{"compound": "RbMnSbSe3", "space_group": "Cmc2_1, No. 36", "method": "r2SCAN+rVV10", "occupation n_5p per Sb atom": 2.4, "occupation n_4p per Se atom": 4.8, "VBM-referenced center of mass of the occupied Se 4p partial DOS [eV]": -2.60}
{"compound": "Ti5AlSb2", "space_group": "I4/mcm, No. 140", "method": "r²SCAN", "occupation n_3d per Ti atom": 3.0, "occupied Ti 3d band center relative to the Fermi level [eV]": -1.40, "occupation n_3p per Al atom": 2.6, "occupied Al 3p band center relative to the Fermi level [eV]": -2.62, "occupation n_5s per Sb atom": 1.5, "occupied Sb 5s band center relative to the Fermi level [eV]": -10.45}
{"compound": "Zn5Ga3", "space_group": "Cmmm", "method": "r²SCAN", "occupation n_3d per Zn atom": 10, "occupied Zn 3d band center relative to the Fermi level [eV]": -7.91, "occupation n_4s per Ga atom": 1.5, "occupied Ga 4s band center relative to the Fermi level [eV]": -6.38, "occupation n_4p per Ga atom": 2.9, "occupied Ga 4p band center relative to the Fermi level [eV]": -4.33}
{"compound": "Mn2Al", "space_group": "I4/mmm", "method": "r²SCAN", "occupation n_3d per Mn atom": 5.8, "occupied Mn 3d band center relative to the Fermi level [eV]": -2.62, "occupation n_3p per Al atom": 2.6, "occupied Al 3p band center relative to the Fermi level [eV]": -3.70}